Calculations on RbCaI3 in Pnma with r²SCAN+rVV10 yield a mass per unit volume of 4.12 g/cm³, a formation energy ΔE_cp relative to the most competing phases of -18 meV per atom and a cohesive energy (E_coh) of 3.30 eV/atom.
Calculations on hexagonal Nd₂O₃ (no spin) with DFT-PBE yield a mass per unit volume of 7.09 g/cm³. In the lab, Nd2O3 (P-3m1) shows a density of 7.31 g/cm³.
Calculations on Li₃V₂O₅ in P1̄ with DFT (r2SCAN) yield a mass per unit volume of 3.98 g/cm³, a formation energy ΔE_cp relative to the most competing phases of 40 meV per atom and a cohesive energy (E_coh) of 5.36 eV/atom.
With DFT (r2SCAN), we obtain for monoclinic Y₂O₃ a mass per unit volume of 5.45 g/cm³ and a cohesive energy (E_coh) of 7.19 eV/atom. As measured, Y2O3 (C2/m) has a density of 5.43 g/cm³ (monoclinic). As measured, Y2O3 (cubic, Ia-3) has a cohesive energy of 7.2726 eV per atom (0 K).
With DFT (r2SCAN), we obtain for La₃NbO₇ in Cmcm a mass per unit volume of 6.27 g/cm³, a formation energy ΔE_cp relative to the most competing phases of -33 meV per atom and a cohesive energy (E_coh) of 7.04 eV/atom.
Calculations on PbCu₂O₂ in C2/c with r²SCAN+rVV10 yield a mass per unit volume of 8.31 g/cm³, a formation energy ΔE_cp relative to the most competing phases of 15 meV per atom and a cohesive energy (E_coh) of 4.22 eV/atom.
With DFT-PBE, we obtain for Mn₂Pd in I4/mmm a mass per unit volume of 8.41 g/cm³, a formation energy ΔE_cp relative to the most competing phases of 129 meV per atom, a cohesive energy (E_coh) of 3.91 eV/atom and a N(E_F) of 0.93 per eV per atom.
With DFT (r2SCAN), we obtain for Ti₂Cr₂AlC₃ in P6₃/mmc a mass per unit volume of 4.98 g/cm³ and a N(E_F) of 0.32 per eV per atom.
With r²SCAN+rVV10, we obtain for CsInH4 in I-42m a mass per unit volume of 2.94 g/cm³, a formation energy ΔE_cp relative to the most competing phases of 58 meV per atom and a cohesive energy (E_coh) of 2.25 eV/atom.
With DFT (r2SCAN), we obtain for GaAlN2 in P3m1 a mass per unit volume of 4.75 g/cm³, a formation energy ΔE_cp relative to the most competing phases of 8 meV per atom and a cohesive energy (E_coh) of 5.14 eV/atom.
Calculations on Zn₄SBr₆ in F4̄3m with r²SCAN+rVV10 yield a mass per unit volume of 3.95 g/cm³, a formation energy ΔE_cp relative to the most competing phases of 26 meV per atom and a cohesive energy (E_coh) of 2.68 eV/atom.
With r²SCAN+rVV10, we obtain for Sc₃BeB₄C in P6̄ a mass per unit volume of 3.63 g/cm³, a formation energy ΔE_cp relative to the most competing phases of 112 meV per atom, a cohesive energy (E_coh) of 6.19 eV/atom and a N(E_F) of 0.29 per eV per atom.
With DFT (r2SCAN), we obtain for LiBiS2 in R-3m a mass per unit volume of 5.40 g/cm³, a formation energy ΔE_cp relative to the most competing phases of -15 meV per atom and a cohesive energy (E_coh) of 3.29 eV/atom.
With DFT-PBEsol, we obtain for MgGeNP in P3m1 a mass per unit volume of 3.522 g/cm³, an average nearest-neighbor distance of 2.018 Å, a lattice parameter a of 3.557 Å, a c of 6.105 Å and an average distance from the P site to its 3 nearest neighbors of 2.334 Å.
Calculations on Na2ScO2F in P-3m1 with BEEF-vdW yield a mass per unit volume of 3.19 g/cm³.
Calculations on Li₂RuZn₃ in P3̄m1 with DFT (r2SCAN) yield a mass per unit volume of 6.37 g/cm³, a cohesive energy (E_coh) of 2.48 eV/atom and a N(E_F) of 0.31 per eV per atom.
With DFT (r2SCAN), we obtain for RaMn₂ThO₆ in Pmc2₁ a mass per unit volume of 8.78 g/cm³, a formation energy ΔE_cp relative to the most competing phases of 66 meV per atom, a cohesive energy (E_coh) of 5.95 eV/atom and a N(E_F) of 0.11 per eV per atom.
With DFT (r2SCAN), we obtain for Cs2ThTeO6 in P-3m1 a mass per unit volume of 5.01 g/cm³, a formation energy ΔE_cp relative to the most competing phases of 243 meV per atom and a cohesive energy (E_coh) of 4.75 eV/atom.
With r²SCAN+rVV10, we obtain for La₂AlCl in R3̄m a mass per unit volume of 4.88 g/cm³, a formation energy ΔE_cp relative to the most competing phases of 152 meV per atom, a cohesive energy (E_coh) of 4.46 eV/atom and a N(E_F) of 0.82 per eV per atom.
Calculations on ZrBe₂ in P6/mmm with DFT (r2SCAN) yield a mass per unit volume of 4.43 g/cm³, a cohesive energy (E_coh) of 4.62 eV/atom and a N(E_F) of 0.559 per eV per atom. Measurements on it find a density of 4.429 g/cm³ (X-ray density).
With DFT (r2SCAN), we obtain for B2 YIn in Pm3̄m a mass per unit volume of 6.39 g/cm³, a formation energy ΔE_cp relative to the most competing phases of 17 meV per atom, a cohesive energy (E_coh) of 3.86 eV/atom and a N(E_F) of 0.46 per eV per atom.
With r²SCAN+U, we obtain for CdNiTc₂O₆ in Pc a mass per unit volume of 6.94 g/cm³ and a formation energy ΔE_cp relative to the most competing phases of 51 meV per atom.
Calculations on Tl₃CuBr₅ in C2/c with DFT (r2SCAN) yield a mass per unit volume of 6.20 g/cm³, a formation energy ΔE_cp relative to the most competing phases of 30 meV per atom and a cohesive energy (E_coh) of 2.63 eV/atom.
With r²SCAN+rVV10, we obtain for Pt₂Ag₃Au₄ in C2/m a mass per unit volume of 16.75 g/cm³, a formation energy ΔE_cp relative to the most competing phases of 31 meV per atom, a cohesive energy (E_coh) of 4.15 eV/atom and a N(E_F) of 0.34 per eV per atom.
Calculations on MnI₂ in I4̄2d with r²SCAN+U yield a mass per unit volume of 4.08 g/cm³ and a formation energy ΔE_cp relative to the most competing phases of 31 meV per atom. When MnI2 (CdI2 type, P-3m1) is measured, the density is 5.04 g/cm³ (from neutron lattice constants).
Calculations on Mo₃TeSe₃ in R3̄ with r²SCAN+rVV10 yield a mass per unit volume of 7.01 g/cm³, a formation energy ΔE_cp relative to the most competing phases of 39 meV per atom, a cohesive energy (E_coh) of 4.61 eV/atom and a N(E_F) of 0.54 per eV per atom.
With DFT (r2SCAN), we obtain for Mg₃CdS₄ in Pmn2₁ a mass per unit volume of 2.79 g/cm³, a formation energy ΔE_cp relative to the most competing phases of 17 meV per atom and a cohesive energy (E_coh) of 3.70 eV/atom.
Calculations on Ag4O3 in I41/amd (no spin) with DFT (r2SCAN) yield a mass per unit volume of 7.05 g/cm³, a cohesive energy (E_coh) of 2.99 eV/atom and a N(E_F) of 0.63 per eV per atom.
With DFT (r2SCAN), we obtain for LiCrGe2O6 in R3 a mass per unit volume of 5.42 g/cm³ and a cohesive energy (E_coh) of 4.99 eV/atom.
Calculations on skutterudite CoAs3 in Im-3 with DFT (r2SCAN) yield a mass per unit volume of 6.83 g/cm³, a formation energy ΔE_cp relative to the most competing phases of -77 meV per atom and a cohesive energy (E_coh) of 3.62 eV/atom. Measurements on CoAs3 (Im-3) find a density of 6.82 g/cm³ (skutterudite, 298 K, X-ray density).
Calculations on KMnGa₂O₅ in C2/m with r²SCAN+U yield a mass per unit volume of 4.59 g/cm³ and a formation energy ΔE_cp relative to the most competing phases of 80 meV per atom.
Calculations on ScVWO₇ in P31c with DFT (r2SCAN) yield a mass per unit volume of 3.33 g/cm³, a formation energy ΔE_cp relative to the most competing phases of 33 meV per atom and a cohesive energy (E_coh) of 6.43 eV/atom.